| Compound | Space group | Functional | Result |
|---|---|---|---|
| TiCo$_{4}$Sn | F$\bar{4}$3m | r²SCAN | abs(m$_{spin}$) on Ti (SOC) 0.74 μB; abs(m$_{spin}$) on Co (SOC) 1.81 μB; net spin magnetisation including spin-orbit coupling 6.03 μB per formula unit |
| Sc$_{3}$SbTe$_{2}$ | Immm | r2SCAN+rVV10 | a* − b* 5.4 |